Simulation summary

| Crystal | Space group | Method | Result |
|---|---|---|---|
| monoclinic VCr3B8 | No. 6 | GGA-PBEsol | volume of the unit cell (Z = 1) 93.48 Å³ |
| cubic Au2SnIn | No. 225 | r²SCAN | volume of the unit cell (Z = 4) 342.5 Å³ |
| NiAu3 | C2/m | PET-OMat-S (machine-learned potential) | volume of the unit cell (Z = 2) 130.2 Å³; volume per atom 16.28 Å³ |
| rhombohedral NbB3 | No. 166 | r²SCAN | volume of the unit cell (hexagonal axes, 24 atoms) 215.9 Å³ |
| monoclinic Cd3ZnSe3Te | No. 6 | PET-MAD-S 1.6 (machine-learned potential) | volume of the unit cell 229.9 Å³; number of formula units Z 1 |
| trigonal Y3PSe2 | No. 164 | r2SCAN+D3(BJ) | volume of the unit cell 139.3 Å³; number of atoms in the cell 6 |
| rhombohedral Fe2O3 | No. 167 | SevenNet-0 (machine-learned potential) | volume of the unit cell (hexagonal axes) 320.1 Å³; number of atoms in the cell 30 |
| B4C | Cm | r2SCAN+rVV10 | volume of the unit cell (Z = 6) 216.0 Å³; volume per atom 7.200 Å³ |